Computed values

Within N12, Ag1 Cs1 Mg1 Se2 (space group Cmme) is found to have a cell volume V of 602.1 Å³, a number of formula units Z of 4 and a volume per atom of 30.10 Å³.

Al1 Cu1 (space group Amm2) was studied in SevenNet-l3i5 (machine-learned potential), where its cell volume V (12 atoms) equals 179.4 Å³.

β-zirconium was studied in MS-B86bl, where its cell volume V (2 atoms) equals 45.45 Å³.

Ni1 O4 P1 Rb1 (space group R-3) was studied in r2SCAN+U, where its cell volume V (hexagonal axes, 42 atoms) equals 599.8 Å³ and its volume per atom equals 14.28 Å³.

Within r2SCAN+rVV10, Al1 Cd1 Sb1 Se1 (space group Pca2<sub>1</sub>) is found to have a cell volume V of 455.7 Å³ and a number of atoms in the cell of 16.

Within PBEsol, Au1 Pt3 Zn2 (space group P4/mmm) is found to have a cell volume V of 87.77 Å³ and a number of formula units Z of 1.

Ir7Ni2 (space group P-31m) was studied in PBEsol, where its cell volume V equals 120.4 Å³, its number of formula units Z equals 1 and its volume per atom equals 13.38 Å³.

Within PET-MAD-S 1.6 (machine-learned potential), Cu4 Hf1 Sc1 Si8 Zr2 (space group I4mm) is found to have a cell volume V of 492.3 Å³ and a number of formula units Z of 2.

Li3Zn2B2O5(BO3) (space group Cm) was studied in r2SCAN, where its cell volume V (32 atoms) equals 310.4 Å³.

Within PBEsol, Cu1 Ge1 Ni5 Sc2 (space group Cm) is found to have a cell volume V of 237.8 Å³, a number of formula units Z of 2 and a volume per atom of 13.21 Å³.

Within r2SCAN+rVV10, zinc aluminum selenide (space group I-4) is found to have a cell volume V of 332.5 Å³, a number of atoms in the cell of 14 and a volume per atom of 23.75 Å³.

Within MACE-MPA-0 (machine-learned potential), Ag1 Li1 O6 Ta2 (space group R3) is found to have a cell volume V (hexagonal axes) of 357.3 Å³ and a number of formula units Z of 3.